Computed values

Hf<sub>2</sub>WO<sub>7</sub> (P2<sub>1</sub>)
functional: r²SCAN+rVV10
D<sub>calc</sub>: 9.04 g/cm^3
E<sub>hull</sub> (compound itself excluded from the hull): 148 meV/atom
cohesive energy per atom: 7.27 eV atom⁻¹

silicon dioxide (SiO<sub>2</sub>) (P-1)
functional: r²SCAN shifted to the HSE06 gap
photon energy at which the direct absorption coefficient reaches 1 μm⁻¹: 9.18 eV
computed optical absorption onset relative to E<sub>g</sub>: 1.50 eV
photon energy at which the direct absorption coefficient reaches 10 μm⁻¹: 9.53 eV
direct contribution to the absorption coefficient at 589 nm: 0.00 per μm
theoretical maximum power conversion efficiency of a 0.5 μm thick solar cell from direct absorption: 0.0 %

Sr<sub>5</sub>Mg<sub>4</sub>Ga (P4/mmm)
functional: r2SCAN
ε<sub>1</sub> at 633 nm: -4.4
dielectric loss factor ε″ at 633 nm wavelength: 12

LaTi<sub>2</sub>Al<sub>20</sub> (Fd-3m)
functional: r2SCAN
enthalpy of formation: -0.2 eV atom⁻¹

Sr<sub>2</sub>AuAl<sub>3</sub> (Fmmm)
functional: r2SCAN
visible light transmittance of a 10 nm film: 60 %
spectral extent of optical hyperbolicity: 0.00 eV
absorptive part ε<sub>2</sub> of the interband dielectric function averaged from 800 to 2500 nm: 36

CuAl<sub>2</sub>Si<sub>2</sub>O<sub>7</sub>F<sub>2</sub> (Pnma)
functional: r2SCAN
mean on-site interatomic force constant (IFC) for Cu: 240 N/m
mean on-site interatomic force constant (IFC) for Al: 356 N/m
mean on-site interatomic force constant (IFC) for Si: 727 N/m
mean on-site interatomic force constant (IFC) for O: 349 N/m
mean on-site interatomic force constant (IFC) for F: 188 N/m

Rb<sub>3</sub>SbS<sub>3</sub>(110) surface (P2<sub>1</sub>3)
functional: r2SCAN
surface energy γ: 0.2 J/m²

Li<sub>2</sub>CaTa<sub>2</sub>O<sub>7</sub> (Cmcm), hole carriers
functional: r²SCAN + SOC
remark: The holes are so heavy that they may hop rather than move in bands, which the calculation assumes
maximum S²σ/τ at room temperature: 15 ×10¹⁰ W/(m K² s)
maximum S²σ/τ at 600 K: 24 ×10¹⁰ W/(m K² s)
maximum S²σ/τ at 900 K: 27 ×10¹⁰ W/(m K² s)

sulvanite-type copper niobium sulfide, V<sub>Cu</sub>, at the allowed chemical potentials that minimize its formation energy
functional: r²SCAN with HSE06 band edges
charge-state 0 formation energy (E<sub>F</sub> at the VB maximum): 1.18 eV
charge-state -1 formation energy (E<sub>F</sub> at the VB maximum): 1.36 eV

Ag2CrO4 (Pnma)
functional: r2SCAN
strongest infrared line wavenumber: 850 cm⁻¹
band strength A of the most intense IR absorption: 1332 km/mol
total integrated IR intensity: 3785 km/mol
largest ω<sub>LO</sub> among the polar modes: 911 cm⁻¹

chalcopyrite-ordered Ga<sub>2</sub>SbAs
functional: r²SCAN+rVV10
electron occupation of the 4s subshell per gallium atom: 1.1
normalized first moment of the occupied Ga 4s projected density of states about the VBM: -7.02 eV
electron occupation of the 4p subshell per gallium atom: 1.9
electron occupation of the 5s subshell per antimony atom: 1.4
normalized first moment of the occupied Sb 5s projected density of states about the VBM: -9.51 eV
electron occupation of the 5p subshell per antimony atom: 3.4

V<sub>3</sub>NbMn<sub>2</sub> (P4/mmm)
functional: SevenNet-l3i5 (machine-learned potential)
C<sub>44</sub>: 59.91 GPa
ν<sub>H</sub>: 0.380
polycrystalline longitudinal sound velocity: 5.878 km s⁻¹
v<sub>t</sub> (polycrystal): 2.583 km s⁻¹
θ<sub>D</sub>^el: 366.6 K